DFT results

* Cu2BeSiO4 (I-42m, #121): r²SCAN+rVV10 unit cell volume 151.8 Å³, number of atoms in the cell 16
* Ga3AlBAs5 (R3m, #160): PET-MAD-S 1.6 (machine-learned potential) unit cell volume (hexagonal axes) 628.2 Å³, number of atoms in the cell 30
* LiMnPO4 (I-4, #82): PBEsol unit cell volume (14 atoms) 173.7 Å³
* CsNb6W3Si18N36 (P-6m2, #187): r²SCAN unit cell volume 873.0 Å³, number of formula units Z 1
* Rb3Ta2AsS11 (Cc, #9): AM05 unit cell volume (68 atoms) 1882 Å³, volume per atom 27.68 Å³
* KGa6 (Pm-3m, #221): PBEsol unit cell volume 213.9 Å³, number of formula units Z 1
* Li2MgNi2O5 (Cm): r²SCAN+U unit cell volume 170.8 Å³, number of atoms in the cell 20, volume per atom 8.540 Å³
* α-quartz SiO2 (P3221): LDA unit cell volume 109.8 Å³, number of atoms in the cell 9, volume per atom 12.20 Å³
* ferroelectric LiTaO3 (R3c): LDA unit cell volume (hexagonal axes) 304.8 Å³, number of atoms in the cell 30
* BaSrRh2Sn2 (P4mm, #99): r²SCAN unit cell volume 166.3 Å³, number of formula units Z 1
* Nb3MoCo4Si4 (Pm): PBEsol unit cell volume (12 atoms) 154.0 Å³
* MnFeC2O6 (R-3, #148): PET-OMat-S (machine-learned potential) unit cell volume (hexagonal axes, 30 atoms) 314.6 Å³